Computed values

Calculations on MnAu2 [I4/mmm] with DFT (PBEsol) yield a unit cell volume (Z = 2) of 95.96 Å³. Calculations on As2HfRh2Zr [R3m] with DFT-LDA yield a conventional cell volume (hexagonal axes) of 321.6 Å³ and a number of formula units Z of 3. With DFT (PBEsol), we obtain for N8Si3Sn3 [Imm2] a unit-cell volume (28 atoms) of 299.8 Å³ and a volume per atom of 10.71 Å³. With PBE+D3(BJ), we obtain for 1T-hafnium(IV) selenide [P-3m1] a conventional cell volume of 72.52 Å³, a number of formula units Z of 1 and a volume per atom of 24.17 Å³. Calculations on BMg2Pt4Zn2 [I4/mmm] with vdW-DF2 yield a cell volume (18 atoms) of 290.5 Å³ and a volume per atom of 16.14 Å³. With r2SCAN+U+rVV10, we obtain for FeBr2 (ferrous bromide) [Pnnm] a volume of the conventional unit cell of 148.5 Å³ and a number of formula units Z of 2. With DFT (r2SCAN), we obtain for Ge3Te4 [Fd-3m] a conventional cell volume of 1724 Å³, a number of atoms in the cell of 56 and a volume per atom of 30.79 Å³. With mBEEF, we obtain for Zn2Pd6B [Fm-3m] a cell volume of 500.8 Å³ and a number of formula units Z of 4. With r2SCAN+rVV10, we obtain for NaPuSnCl6 [P-31c] a unit cell volume of 510.1 Å³ and a number of atoms in the cell of 18. Calculations on OPSbSc3 [P2_1/m] with DFT (r2SCAN) yield a unit cell volume of 248.0 Å³, a number of formula units Z of 2 and a volume per atom of 20.67 Å³. With DFT-LDA, we obtain for CsSr2O6I [R-3] a cell volume (hexagonal axes) of 517.3 Å³ and a number of atoms in the cell of 30. With r2SCANh, we obtain for PbWO4 (lead(II) tungstate) [Cmc2_1] a unit cell volume of 331.4 Å³ and a number of formula units Z of 4.